Computed values

Al₂TeO₆ (space group R3)
functional: DFT (r2SCAN)
bulk modulus B0: 164 GPa

GaAl3N4 (space group P-4m2)
functional: DFT-PBEsol
bulk modulus B0: 199 GPa